First-principles data

r²SCAN gives CuO<sub>6</sub>PtW (Pc, #7) (for T = 600 K) a lattice thermal conductivity (a) of 3.9 W/(m K), a lattice thermal conductivity (b) of 3.6 W/(m K) and a lattice thermal conductivity (c) of 4.7 W/(m K).
r²SCAN gives AlCo<sub>6</sub>Sc<sub>5</sub> (Cmmm, #65) a states at the Fermi level of 0.25 per eV per atom.